DFT results

With HSE06 with spin-orbit coupling, we obtain for Hg3O2 in R32 a single-axis share of the spin texture at the conduction band minimum in HSE06 of 57 %, a spin splitting at the bottom of the conduction band with the HSE06 hybrid functional of 8 meV, a HSE06+SOC band gap of 2.13 eV, a HSE06 VB-edge uniaxial spin fraction of 92 %, a valence-band-edge spin splitting calculated with HSE06 of 7 meV and a linear-in-k spin-splitting parameter of the valence band edge from HSE06 of 0.11 eV Å.